{"formula": "Bi₂MgPtO₆ (bismuth magnesium platinum oxide)", "sg": "P2₁/c", "xc": "r²SCAN shifted to the HSE06 gap", "lowest photon energy with direct absorption coefficient α_dir ≥ 1 μm⁻¹ [eV]": 3.00, "computed optical absorption onset relative to Eg [eV]": 0.27, "lowest photon energy with direct absorption coefficient α_dir ≥ 10 μm⁻¹ [eV]": 3.35, "α_dir(589 nm) [per μm]": 0.00, "ideal solar conversion efficiency of a 0.5 micron thick PV cell without phonon-assisted absorption [%]": 4.2}
{"formula": "Sr₂AmNbO₆ (strontium americium niobium oxide)", "sg": "P2₁/c", "xc": "r²SCAN shifted to the HSE06 gap", "lowest photon energy with direct absorption coefficient α_dir ≥ 1 μm⁻¹ [eV]": 2.81, "computed optical absorption onset relative to Eg [eV]": 0.06, "lowest photon energy with direct absorption coefficient α_dir ≥ 10 μm⁻¹ [eV]": 2.99, "α_dir(589 nm) [per μm]": 0.00, "ideal solar conversion efficiency of a 0.5 micron thick PV cell without phonon-assisted absorption [%]": 5.9}
{"formula": "LiCdBO₃", "sg": "P1̄", "xc": "r²SCAN shifted to the HSE06 gap", "lowest photon energy with direct absorption coefficient α_dir ≥ 1 μm⁻¹ [eV]": 5.08, "computed optical absorption onset relative to Eg [eV]": 0.82, "lowest photon energy with direct absorption coefficient α_dir ≥ 10 μm⁻¹ [eV]": 5.86, "α_dir(589 nm) [per μm]": 0.00, "ideal solar conversion efficiency of a 0.5 micron thick PV cell without phonon-assisted absorption [%]": 0.0}
{"formula": "Sr₃SbBO₃", "sg": "P6₃/mmc", "xc": "r²SCAN shifted to the HSE06 gap", "lowest photon energy with direct absorption coefficient α_dir ≥ 1 μm⁻¹ [eV]": 3.02, "computed optical absorption onset relative to Eg [eV]": 0.10, "lowest photon energy with direct absorption coefficient α_dir ≥ 10 μm⁻¹ [eV]": 3.19, "α_dir(589 nm) [per μm]": 0.00, "ideal solar conversion efficiency of a 0.5 micron thick PV cell without phonon-assisted absorption [%]": 4.1}
{"formula": "RbCo₂RhCl₈ (rubidium cobalt rhodium chloride)", "sg": "R3̄", "xc": "r²SCAN+U+rVV10 shifted to the HSE06 gap", "lowest photon energy with direct absorption coefficient α_dir ≥ 1 μm⁻¹ [eV]": 3.02, "computed optical absorption onset relative to Eg [eV]": 0.02, "lowest photon energy with direct absorption coefficient α_dir ≥ 10 μm⁻¹ [eV]": 3.25, "α_dir(589 nm) [per μm]": 0.00, "ideal solar conversion efficiency of a 0.5 micron thick PV cell without phonon-assisted absorption [%]": 4.3}
{"formula": "BiMnTeO6", "sg": "P21/c", "xc": "r²SCAN+U shifted to the HSE06 gap", "lowest photon energy with direct absorption coefficient α_dir ≥ 1 μm⁻¹ [eV]": 2.98, "computed optical absorption onset relative to Eg [eV]": 0.07, "lowest photon energy with direct absorption coefficient α_dir ≥ 10 μm⁻¹ [eV]": 3.29, "α_dir(589 nm) [per μm]": 0.00, "ideal solar conversion efficiency of a 0.5 micron thick PV cell without phonon-assisted absorption [%]": 3.6}
{"formula": "K2LiBO3", "sg": "C2", "xc": "r²SCAN shifted to the HSE06 gap", "lowest photon energy with direct absorption coefficient α_dir ≥ 1 μm⁻¹ [eV]": 6.47, "computed optical absorption onset relative to Eg [eV]": 0.94, "lowest photon energy with direct absorption coefficient α_dir ≥ 10 μm⁻¹ [eV]": 7.88, "α_dir(589 nm) [per μm]": 0.00, "ideal solar conversion efficiency of a 0.5 micron thick PV cell without phonon-assisted absorption [%]": 0.0}
{"formula": "C12H16N2O12", "sg": "P-1", "xc": "r²SCAN+rVV10 shifted to the HSE06 gap", "lowest photon energy with direct absorption coefficient α_dir ≥ 1 μm⁻¹ [eV]": 4.51, "computed optical absorption onset relative to Eg [eV]": 0.06, "lowest photon energy with direct absorption coefficient α_dir ≥ 10 μm⁻¹ [eV]": 5.51, "α_dir(589 nm) [per μm]": 0.00, "ideal solar conversion efficiency of a 0.5 micron thick PV cell without phonon-assisted absorption [%]": 0.0}
{"formula": "KV(SO₄)₂", "sg": "R3̄", "xc": "r²SCAN+U shifted to the HSE06 gap", "lowest photon energy with direct absorption coefficient α_dir ≥ 1 μm⁻¹ [eV]": 3.53, "computed optical absorption onset relative to Eg [eV]": 0.17, "lowest photon energy with direct absorption coefficient α_dir ≥ 10 μm⁻¹ [eV]": 5.05, "α_dir(589 nm) [per μm]": 0.00, "ideal solar conversion efficiency of a 0.5 micron thick PV cell without phonon-assisted absorption [%]": 0.8}
{"formula": "Lu2Cu2O5", "sg": "Pna21", "xc": "r²SCAN shifted to the HSE06 gap", "lowest photon energy with direct absorption coefficient α_dir ≥ 1 μm⁻¹ [eV]": 3.66, "computed optical absorption onset relative to Eg [eV]": 0.03, "lowest photon energy with direct absorption coefficient α_dir ≥ 10 μm⁻¹ [eV]": 4.27, "α_dir(589 nm) [per μm]": 0.00, "ideal solar conversion efficiency of a 0.5 micron thick PV cell without phonon-assisted absorption [%]": 0.6}
{"formula": "KIn2NpI6", "sg": "R3", "xc": "r²SCAN+rVV10 shifted to the HSE06 gap", "lowest photon energy with direct absorption coefficient α_dir ≥ 1 μm⁻¹ [eV]": 3.63, "computed optical absorption onset relative to Eg [eV]": 0.73, "lowest photon energy with direct absorption coefficient α_dir ≥ 10 μm⁻¹ [eV]": 4.09, "α_dir(589 nm) [per μm]": 0.00, "ideal solar conversion efficiency of a 0.5 micron thick PV cell without phonon-assisted absorption [%]": 1.4}
{"formula": "BiAlTeCl4", "sg": "I-4", "xc": "r²SCAN+rVV10 shifted to the HSE06 gap", "lowest photon energy with direct absorption coefficient α_dir ≥ 1 μm⁻¹ [eV]": 3.01, "computed optical absorption onset relative to Eg [eV]": 0.18, "lowest photon energy with direct absorption coefficient α_dir ≥ 10 μm⁻¹ [eV]": 3.82, "α_dir(589 nm) [per μm]": 0.00, "ideal solar conversion efficiency of a 0.5 micron thick PV cell without phonon-assisted absorption [%]": 3.8}
{"formula": "AgC₂N₂H₄S", "sg": "P1̄", "xc": "r²SCAN+rVV10 shifted to the HSE06 gap", "lowest photon energy with direct absorption coefficient α_dir ≥ 1 μm⁻¹ [eV]": 4.43, "computed optical absorption onset relative to Eg [eV]": 0.12, "lowest photon energy with direct absorption coefficient α_dir ≥ 10 μm⁻¹ [eV]": 4.85, "α_dir(589 nm) [per μm]": 0.00, "ideal solar conversion efficiency of a 0.5 micron thick PV cell without phonon-assisted absorption [%]": 0.0}
{"formula": "C₁₀H₂₀CaN₂O₈S₂", "sg": "P1̄", "xc": "r²SCAN+rVV10 shifted to the HSE06 gap", "lowest photon energy with direct absorption coefficient α_dir ≥ 1 μm⁻¹ [eV]": 6.74, "computed optical absorption onset relative to Eg [eV]": 0.01, "lowest photon energy with direct absorption coefficient α_dir ≥ 10 μm⁻¹ [eV]": 6.75, "α_dir(589 nm) [per μm]": 0.00, "ideal solar conversion efficiency of a 0.5 micron thick PV cell without phonon-assisted absorption [%]": 0.0}
{"formula": "RbTlGeOSe2", "sg": "C2/m", "xc": "r²SCAN+rVV10 shifted to the HSE06 gap", "lowest photon energy with direct absorption coefficient α_dir ≥ 1 μm⁻¹ [eV]": 2.88, "computed optical absorption onset relative to Eg [eV]": 0.17, "lowest photon energy with direct absorption coefficient α_dir ≥ 10 μm⁻¹ [eV]": 3.51, "α_dir(589 nm) [per μm]": 0.00, "ideal solar conversion efficiency of a 0.5 micron thick PV cell without phonon-assisted absorption [%]": 6.2}
{"formula": "Hf₂ON₂", "sg": "P1", "xc": "r²SCAN shifted to the HSE06 gap", "lowest photon energy with direct absorption coefficient α_dir ≥ 1 μm⁻¹ [eV]": 3.74, "computed optical absorption onset relative to Eg [eV]": 0.56, "lowest photon energy with direct absorption coefficient α_dir ≥ 10 μm⁻¹ [eV]": 4.25, "α_dir(589 nm) [per μm]": 0.00, "ideal solar conversion efficiency of a 0.5 micron thick PV cell without phonon-assisted absorption [%]": 0.9}
{"formula": "Rb6Cl5F", "sg": "C2/m", "xc": "r²SCAN+rVV10 shifted to the HSE06 gap", "lowest photon energy with direct absorption coefficient α_dir ≥ 1 μm⁻¹ [eV]": 6.34, "computed optical absorption onset relative to Eg [eV]": 0.02, "lowest photon energy with direct absorption coefficient α_dir ≥ 10 μm⁻¹ [eV]": 7.27, "α_dir(589 nm) [per μm]": 0.00, "ideal solar conversion efficiency of a 0.5 micron thick PV cell without phonon-assisted absorption [%]": 0.0}
{"formula": "TlAgBeF4", "sg": "P21/m", "xc": "r²SCAN shifted to the HSE06 gap", "lowest photon energy with direct absorption coefficient α_dir ≥ 1 μm⁻¹ [eV]": 4.38, "computed optical absorption onset relative to Eg [eV]": 0.10, "lowest photon energy with direct absorption coefficient α_dir ≥ 10 μm⁻¹ [eV]": 5.43, "α_dir(589 nm) [per μm]": 0.00, "ideal solar conversion efficiency of a 0.5 micron thick PV cell without phonon-assisted absorption [%]": 0.0}
{"formula": "PbCrF₅ (lead chromium fluoride)", "sg": "C2/c", "xc": "r²SCAN+U shifted to the HSE06 gap", "lowest photon energy with direct absorption coefficient α_dir ≥ 1 μm⁻¹ [eV]": 5.46, "computed optical absorption onset relative to Eg [eV]": 0.55, "lowest photon energy with direct absorption coefficient α_dir ≥ 10 μm⁻¹ [eV]": 6.58, "α_dir(589 nm) [per μm]": 0.00, "ideal solar conversion efficiency of a 0.5 micron thick PV cell without phonon-assisted absorption [%]": 0.0}
{"formula": "C₄H₈MnN₂O₆", "sg": "C2/c", "xc": "r²SCAN+U+rVV10 shifted to the HSE06 gap", "lowest photon energy with direct absorption coefficient α_dir ≥ 1 μm⁻¹ [eV]": 4.91, "computed optical absorption onset relative to Eg [eV]": 0.09, "lowest photon energy with direct absorption coefficient α_dir ≥ 10 μm⁻¹ [eV]": 6.76, "α_dir(589 nm) [per μm]": 0.00, "ideal solar conversion efficiency of a 0.5 micron thick PV cell without phonon-assisted absorption [%]": 0.0}
{"formula": "NaBr₃ (sodium bromide)", "sg": "Pnma", "xc": "r²SCAN+rVV10 shifted to the HSE06 gap", "lowest photon energy with direct absorption coefficient α_dir ≥ 1 μm⁻¹ [eV]": 3.38, "computed optical absorption onset relative to Eg [eV]": 0.15, "lowest photon energy with direct absorption coefficient α_dir ≥ 10 μm⁻¹ [eV]": 3.47, "α_dir(589 nm) [per μm]": 0.00, "ideal solar conversion efficiency of a 0.5 micron thick PV cell without phonon-assisted absorption [%]": 1.9}
{"formula": "Er₂Cu₂O₅ (erbium copper oxide)", "sg": "Pna2₁", "xc": "r²SCAN shifted to the HSE06 gap", "remark": "4f levels left out", "lowest photon energy with direct absorption coefficient α_dir ≥ 1 μm⁻¹ [eV]": 3.66, "computed optical absorption onset relative to Eg [eV]": 0.04, "lowest photon energy with direct absorption coefficient α_dir ≥ 10 μm⁻¹ [eV]": 4.38, "α_dir(589 nm) [per μm]": 0.00, "ideal solar conversion efficiency of a 0.5 micron thick PV cell without phonon-assisted absorption [%]": 0.6}
{"formula": "Mg₃₀NiFeO₃₂ (magnesium nickel iron oxide)", "sg": "P4/mmm", "xc": "r²SCAN+U shifted to the HSE06 gap", "lowest photon energy with direct absorption coefficient α_dir ≥ 1 μm⁻¹ [eV]": 4.38, "computed optical absorption onset relative to Eg [eV]": 0.86, "α_dir(589 nm) [per μm]": 0.00, "ideal solar conversion efficiency of a 0.5 micron thick PV cell without phonon-assisted absorption [%]": 0.0}
{"formula": "Sb₃O₄F", "sg": "Cc", "xc": "r²SCAN+rVV10 shifted to the HSE06 gap", "lowest photon energy with direct absorption coefficient α_dir ≥ 1 μm⁻¹ [eV]": 3.75, "computed optical absorption onset relative to Eg [eV]": 0.20, "lowest photon energy with direct absorption coefficient α_dir ≥ 10 μm⁻¹ [eV]": 4.27, "α_dir(589 nm) [per μm]": 0.00, "ideal solar conversion efficiency of a 0.5 micron thick PV cell without phonon-assisted absorption [%]": 0.4}